Simulation summary

* zinc-blende AlAs in F$\bar{4}$3m: r2SCAN strongest Raman line 358 cm-1, strongest Raman line percent of area 100, strongest Raman line efficiency 480 ×10⁻⁹ per cm per sr, total Raman efficiency 480 ×10⁻⁹ per cm per sr, mean electronic permittivity 8.21 [lab value: electronic permittivity = 8.16 (300 K)]
* ZrNbSn in I4/mmm: r2SCAN elastic constant (C11) 156 GPa, elastic constant (C12) 135 GPa, elastic constant (C13) 89.5 GPa, elastic constant (C33) 238 GPa, elastic constant (C44) 50.0 GPa, elastic constant (C66) 125 GPa
* SnO$_2$ in P4$_2$/mnm, migration of the $\mathrm{Cl_{O}}$–$\mathrm{V_{O}}$ pair, rutile, q = +1: HSE06 (remark: The lowest form has the vacancy as far from the guest as the definition allows, so they may repel, and be kept together only by the definition) migration barrier (along [0 0 1]) 3.65 eV, top of the highest hop in which the guest moves 2.30 eV
* Ce$_4$Rh$_4$Si$_3$ in C2/c: r2SCAN (remark: metallic, and in good metals electrons carry most of the heat) bulk over shear modulus 2.50, longitudinal sound speed 4.08 km/s, transverse sound speed 2.09 km/s, mean sound speed 2.34 km/s, Debye temperature 257 K, minimum lattice thermal conductivity 0.63 W/(m K)
* La$_5$Sc$_4$ in I4/mmm: r2SCAN plasma frequency 2.78 eV, rms Fermi velocity 2.61 ×10⁵ m/s, resistivity times mean free path 18.0 ×10⁻¹⁶ Ω m², lowest plasma frequency 2.49 eV, highest plasma frequency 3.30 eV, resistivity times mean free path along best axis 13.4 ×10⁻¹⁶ Ω m²
* Sr$_3$Ga$_2$P$_4$ in C2/c, phosphorus self-interstitial: HSE06 transition level above valence band (+1/0) 0.56 eV, transition level below conduction band (+1/0) 1.22 eV, transition level above valence band (0/-1) 0.69 eV, transition level below conduction band (0/-1) 1.08 eV
* Mg$_3$SnP$_2$Se$_2$ in P1: r2SCAN+rVV10 density 3.36 g/cm³, energy above competing phases 25 meV/atom, cohesive energy 3.59 eV/atom
* SrZrO3 in Pnma, O 1s core level: HSE06 binding energy from the valence band top 526.00 eV
* CdSnAsP in Cc: r2SCAN + SOC (remark: The undoped crystal's own electrons and holes change the coefficient by 10 μV/K or more up to 10¹⁸ per cm³ at 600 K and up to 10¹⁹ at 900 K, and the second set's often at heavier doping and lower temperature too. Those values, of which some even have their sign reversed, hang on the gap, and on giving electrons and holes the same relaxation time. r2SCAN usually makes a gap too narrow. HSE06 gives these bands a gap of 0.74 eV) undoped conductivity over relaxation time (best conducting, 300 K) 0.00059 ×10¹⁸ per Ω m s, undoped conductivity over relaxation time (best conducting, 600 K) 0.072 ×10¹⁸ per Ω m s, undoped conductivity over relaxation time (best conducting, 900 K) 0.44 ×10¹⁸ per Ω m s, undoped conductivity over relaxation time (second, 300 K) 0.00046 ×10¹⁸ per Ω m s, undoped conductivity over relaxation time (second, 600 K) 0.060 ×10¹⁸ per Ω m s, undoped conductivity over relaxation time (second, 900 K) 0.38 ×10¹⁸ per Ω m s
* Ca$_6$Au$_5$Ga in Immm: r2SCAN energy of formation -0.75 eV per atom
* Na3As-type Na$_3$Sb: r2SCAN+rVV10 field gradient Vzz (Sb) 2.89 ×10²¹ V/m², field gradient's asymmetry (Sb) 0.00, quadrupole coupling size (Sb) 38.0 MHz, highest NQR line (Sb) 11.4 MHz
* SrBiSbB$_2$O$_7$ in R3: PBEsol energy of formation -2.15 eV per atom
* Cu$_2$InAlTe$_4$ in I$\bar{4}$, p-type conduction: HSE06 + SOC Seebeck coefficient at 300 K (doping 1e+18 per cm³) 445 μV/K, Seebeck coefficient at 300 K (doping 1e+19 per cm³) 255 μV/K, Seebeck coefficient at 300 K (doping 1e+20 per cm³) 98 μV/K, Seebeck coefficient at 300 K (doping 1e+21 per cm³) 32 μV/K
* WSe$_2$ in P6$_3$/mmc, carriers: holes, per-atom: 0.1: r2SCAN superconducting temperature with 0.1 holes per atom in r2SCAN 5.2 K, superconducting temperature by anisotropic theory with 0.1 holes per atom in r2SCAN 6.8 K, electron-phonon coupling λ with 0.1 holes per atom in r2SCAN 0.75, logarithmic mean energy of the phonons that couple with 0.1 holes per atom in r2SCAN 11.4 meV
* AuAlTe$_2$ in P$\bar{1}$: r2SCAN+rVV10 field gradient Vzz (Al) 0.55 ×10²¹ V/m², field gradient's asymmetry (Al) 0.78, quadrupole coupling size (Al) 1.95 MHz, highest NQR line (Al) 0.536 MHz
* ScTaSn in P4/nmm: r2SCAN resistivity times mean free path along worst axis 31.3 ×10⁻¹⁶ Ω m², spin polarisation of current 19 %
* AlB2-type ZrB$_2$, migration of the boron interstitial, path: the easiest: r2SCAN on a learned potential's paths migration barrier 0.41 eV
* corundum-type Mg$_4$Ta$_2$O$_9$ in P$\bar{3}$c1: r2SCAN compliances at 0 K (S11 + S12) 2.78 1/TPa, compliances at 0 K (S13) -0.80 1/TPa, compliances at 0 K (S33) 3.96 1/TPa
* Ga2S3 in I-4: DD-r2SCANH with spin-orbit coupling excess of the least direct gap over the band gap by DD-r2SCANH 0.01 eV
* V$_2$NiRu in P4/mmm: r2SCAN nearest neighbours (V–Ni) 2.58 Å, nearest neighbours (V–Ru) 2.58 Å
* C2H8CdCl2N4S2 in Pmn21: r2SCAN+rVV10 bulk modulus 19 GPa
* Cs$_8$At$_3$Cl$_4$ in C2/m: r2SCAN+rVV10 states at the Fermi level per eV per atom of its element (At 6p) 0.008, states at the Fermi level per eV per atom of its element (Cl 3p) 0.004
* C24H16Au2N8Pt in P-1: r2SCAN+rVV10 energy of formation 0.10 eV per atom
* ZnSbI in C2/c, substitutional silver on the zinc site, 1 in every 10 substituted: rVV10 substitution energy 0.67 eV
* BiGe$_5$Te$_4$ in I4/mmm: r2SCAN+rVV10 absorption of a small sphere in water (400 to 700 nm) 5.3 μm²/μm³, absorption of a small sphere in water (700 to 1350 nm) 1.3 μm²/μm³
* La$_2$Ni$_4$Si$_3$P in P4mm: r2SCAN shear modulus 70.8 GPa, Young's modulus 179 GPa, Poisson ratio 0.26, density 6.51 g/cm³, hydrostatic bulk modulus 123 GPa, universal anisotropy index 0.36
* CaHfS$_3$ in Pnma: r2SCAN + SOC undoped Seebeck coefficient (a, 900 K) -556 μV/K, undoped Seebeck coefficient (b, 900 K) 116 μV/K, undoped Seebeck coefficient (c, 900 K) -275 μV/K
* rock-salt TaN: r2SCAN shear modulus 117 GPa, Young's modulus 316 GPa [lab value: TaN (hexagonal): Young's modulus = 590 GPa]
* Be$_2$AlCN(11$\bar{2}$0) slab in P6$_3$cm: r2SCAN surface energy 1.87 J/m²
* C10H8Br2Cl2N2Pd in P-1, at 2 GPa: vdW-DF-C09 (remark: doubtful) mean electron mass 5.80 electron masses
* Sr3Ga2Ge2 in C2/m: r2SCAN plasma frequency 2.79 eV, rms Fermi velocity 4.76 ×10⁵ m/s, resistivity times mean free path 31.2 ×10⁻¹⁶ Ω m², lowest plasma frequency 1.88 eV, highest plasma frequency 3.53 eV, resistivity times mean free path along best axis 20.9 ×10⁻¹⁶ Ω m²
* CaY$_2$ZrN$_4$ in P2/m: r2SCAN field gradient Vzz (Ca) -1.23 ×10²¹ V/m², field gradient's asymmetry (Ca) 0.29, quadrupole coupling size (Ca) 1.22 MHz, highest NQR line (Ca) 0.258 MHz, field gradient Vzz (Zr) -7.28 ×10²¹ V/m², field gradient's asymmetry (Zr) 0.22